| Crystal | Space group | Theory | Result |
|---|---|---|---|
| tetragonal Cd2Hg2Se5Zn | I-4m2 | GGA-PBEsol | unit cell volume 543.5 Å³; number of formula units Z 2 |
| rhombohedral O3SnZn | R3c | PBE+D3(BJ) | unit cell volume (hexagonal axes) 348.8 Å³; number of formula units Z 6 |
| tetragonal AsPd5V | P4/mmm | PET-OMat-S (machine-learned potential) | unit cell volume (7 atoms) 110.8 Å³; volume per atom 15.82 Å³ |
| Ti2RuPd | Fm-3m | GGA-PBE | unit cell volume (Z = 4) 244.5 Å³; volume per atom 15.28 Å³ |